Simulation summary

Task: estimate the r2SCAN+rVV10 result for triclinic C12H18Cl4N4Zn in P-1, triclinic.
Answer: electron density of states mass 6.5 m_e, effective density of conduction states at 300 K 4.1e+20 per cm³, distance to the next conduction band 0.09 eV, hole mass 14 m_e, hole density of states mass 6.5 m_e and effective density of valence states at 300 K 4.1e+20 per cm³

Task: estimate the DFT-r2SCAN result for orthorhombic Sr3Pd2Au3 in Cmcm, orthorhombic.
Answer: permittivity at 633 nm (ε1) -2.3 and permittivity at 633 nm (ε2) 11

Q: What does r2SCAN+rVV10 give for tetragonal La3SbN in P4/mbm, tetragonal?
A: The elastic constant (C11) is 133 GPa, the elastic constant (C12) is 58.2 GPa, the elastic constant (C13) is 53.0 GPa, the elastic constant (C33) is 129 GPa, the elastic constant (C44) is 34.9 GPa and the elastic constant (C66) is 45.0 GPa.

Task: estimate the vdW-DF-C09 result for tetragonal PbMg2H6 in P4/mmm, tetragonal.
Answer: lowest optical phonon at the zone centre (negative if imaginary) -135.2 cm⁻¹